Calculated properties

- MgSc2O4 (space group I4/mmm): DFT-PBEsol cell volume 150.4 Å³, number of atoms in the cell 14
- AlNaO2 (space group I-42d): DFT (LDA) volume of the unit cell (Z = 4) 187.5 Å³
- TaCoB2 (space group Pnma): DFT-PBE unit cell volume (Z = 4) 153.1 Å³
- Si3Ge2Sn (space group Imm2): PET-OMat-S (machine-learned potential) unit cell volume (12 atoms) 286.0 Å³
- beta-AlAgO2: DFT-PBEsol unit cell volume (16 atoms) 200.9 Å³, volume per atom 12.56 Å³
- α-NaFeO2-type HfSrN2: PET-MAD-S 1.6 (machine-learned potential) unit-cell volume (hexagonal axes) 169.8 Å³, number of atoms in the cell 12, volume per atom 14.15 Å³
- ZrCo3B2 (space group P6/mmm): DFT-r2SCAN conventional cell volume 60.84 Å³, number of atoms in the cell 6
- YSn2O3Cl (space group P4/nmm): r²SCAN+rVV10 unit cell volume (14 atoms) 241.5 Å³, volume per atom 17.25 Å³
- PdRuGeSi (space group Pmn2_1): DFT-PBEsol unit cell volume 115.0 Å³, number of atoms in the cell 8
- Au2SbSn (space group Pm): MACE-MPA-0 (machine-learned potential) unit cell volume 92.13 Å³, number of formula units Z 1, volume per atom 23.03 Å³
- CoCO3 (space group R-3c): B3LYP cell volume V (hexagonal axes, 30 atoms) 289.5 Å³
- CuMg4 (space group I4/m): DFT-r2SCAN cell volume (10 atoms) 194.4 Å³
- CaRhBi2 (space group Cmcm): r²SCAN+rVV10 unit cell volume (Z = 4) 394.6 Å³
- TaAu (space group P4/nmm): DFT-r2SCAN cell volume V (Z = 2) 70.16 Å³, volume per atom 17.54 Å³
- In5Mg6Sr3 (space group Immm): DFT-r2SCAN cell volume V 766.4 Å³, number of formula units Z 2
- Ru (space group Fm-3m): DFT-r2SCAN volume of the unit cell 54.42 Å³, number of atoms in the cell 4
- AuAg2In (space group I4/mmm): DFT-r2SCAN unit-cell volume 146.9 Å³, number of atoms in the cell 8
- Ag4Zn3Al2 (space group P-1): r²SCAN+rVV10 unit cell volume 139.2 Å³, number of atoms in the cell 9
- CuZnZr (space group P-6m2): MS-PBEl unit cell volume (3 atoms) 47.59 Å³, volume per atom 15.87 Å³
- Sn2H7N3O2 (space group P-1): rVV10 cell volume V 332.8 Å³, number of atoms in the cell 28, volume per atom 11.89 Å³
- Zn3Si2GeP6 (space group C2): DFT-r2SCAN volume of the unit cell (Z = 2) 460.5 Å³
- HfGe2Si3N8 (space group Pm): DFT-PBEsol cell volume (Z = 1) 167.7 Å³
- InSiTe3 (space group R-3): r²SCAN+rVV10 conventional cell volume (hexagonal axes) 939.0 Å³, number of atoms in the cell 30
- Mo3P (space group I-42m): DFT-r2SCAN unit cell volume (Z = 8) 462.4 Å³
- ReZnPb2O6 (space group I4/m): DFT-r2SCAN unit cell volume 254.2 Å³, number of atoms in the cell 20
- Ga2AuAlBa (space group Imm2): PET-OMat-S (machine-learned potential) volume of the conventional unit cell (10 atoms) 233.2 Å³
- CmPS3 (space group P21/c): r²SCAN+rVV10 conventional cell volume 410.4 Å³, number of atoms in the cell 20
- CoSc2 (space group I4/mcm): revPBE unit cell volume 229.0 Å³, number of formula units Z 4, volume per atom 19.08 Å³
- AlAg (space group P4/mmm): DFT-PBE volume of the unit cell 34.00 Å³, number of formula units Z 1, volume per atom 17.00 Å³
- TiAg2NaF7 (space group Cm): PET-MAD-S 1.6+D3(BJ) (machine-learned potential) volume of the unit cell 279.1 Å³, number of formula units Z 2
- SnK2S4 (space group C2/m): r²SCAN+rVV10 cell volume (28 atoms) 808.1 Å³
- FeCo3 (space group Pm-3m): revPBE cell volume V (Z = 1) 45.39 Å³